Compound  Space group  System  Method  Remark  Result
TlSbP2S6  P21  hole trapped by its own lattice distortion  r²SCAN+rVV10  -  self-trapping energy 0.09 eV; energy level above the valence band maximum 0.54 eV; lattice distortion energy 0.45 eV
ZnCd5O6  C2/m  positive charge carriers (holes)  r²SCAN with spin–orbit coupling  The undoped crystal's own electrons and holes change the coefficient by 10 μV/K or more up to 10¹⁹ per cm³ at 300 K, up to 10²⁰ at 600 K and up to 10²⁰ at 900 K, and the second set's often at heavier doping and lower temperature too. Those values, of which some even have their sign reversed, hang on the gap, and on giving electrons and holes the same relaxation time. r2SCAN usually makes a gap too narrow. HSE06 gives these bands a gap of 1.02 eV  maximum S²σ/τ at 300 K 67 ×10¹⁰ W/(m K² s); maximum S²σ/τ at 600 K 110 ×10¹⁰ W/(m K² s); maximum S²σ/τ at 900 K 130 ×10¹⁰ W/(m K² s)
Co4Mn3Ti  Im-3m  -  r²SCAN  -  Im ε_inter at ħω = 0.5 eV 22; Im ε_inter at ħω = 0.75 eV 22; Im ε_inter at ħω = 1 eV 22; Im ε_inter at ħω = 1.25 eV 17; Im ε_inter at ħω = 1.5 eV 15; Im ε_inter at ħω = 2 eV 17
largely disordered PdSc on top of a-Al2O3, interfacial oxygen 4.5 nm⁻²  -  -  r²SCAN  a learned potential made the glass; this method failed its lab check  WF_eff 3.381 eV